PtTe₂/ZrNI vdW heterojunction by r2SCAN+rVV10 -> binding energy per unit area 14.18 meV/Å^2, van der Waals gap 3.85 angstrom, interface dipole (ID) 0.124 eV
PtO2 on In2Se3-oct by r2SCAN+rVV10 -> binding energy per unit area 14.6 meV/Å^2, van der Waals gap 2.97 angstrom, interface dipole (ID) 0.150 eV